| formula | symmetry | theory | result |
|---|---|---|---|
| Sc4Rh3Ir | I4/mmm | r2SCAN | average QTAIM atomic volume of Sc 9.9 Å^3; average QTAIM atomic volume of Rh 22.5 Å^3; average QTAIM atomic volume of Ir 25.3 Å^3 |
| Li7Pb2 | P-3m1 | r2SCAN | average QTAIM atomic volume of Li 4.2 Å^3; average QTAIM atomic volume of Pb 68.4 Å^3 |
| Ag2ZnFeF7 | Imma | r²SCAN+U | average QTAIM atomic volume of Ag 19.6 Å^3; average QTAIM atomic volume of Zn 8.5 Å^3; average QTAIM atomic volume of Fe 7.1 Å^3; average QTAIM atomic volume of F 13.2 Å^3 |
| KNiUS3 | Cmcm | r2SCAN | average QTAIM atomic volume of K 21.0 Å^3; average QTAIM atomic volume of Ni 12.9 Å^3; average QTAIM atomic volume of U 18.9 Å^3; average QTAIM atomic volume of S 28.6 Å^3 |
| Ca2CdSbP | Cmc21 | r²SCAN+rVV10 | average QTAIM atomic volume of Ca 14.7 Å^3; average QTAIM atomic volume of Cd 22.4 Å^3; average QTAIM atomic volume of Sb 44.6 Å^3; average QTAIM atomic volume of P 33.3 Å^3 |
| α-titanium nitride bromide | Pmmn | r²SCAN+rVV10 | average QTAIM atomic volume of Ti 7.9 Å^3; average QTAIM atomic volume of N 13.5 Å^3; average QTAIM atomic volume of Br 33.3 Å^3 |
| Ti3GeO7 | P21/m | r²SCAN+U | average QTAIM atomic volume of Ti 6.9 Å^3; average QTAIM atomic volume of Ge 16.6 Å^3; average QTAIM atomic volume of O 13.2 Å^3 |
| LiBaNb2O6F | I-4m2 | r2SCAN | average QTAIM atomic volume of Li 3.7 Å^3; average QTAIM atomic volume of Ba 20.4 Å^3; average QTAIM atomic volume of Nb 9.8 Å^3; average QTAIM atomic volume of O 16.5 Å^3; average QTAIM atomic volume of F 11.6 Å^3 |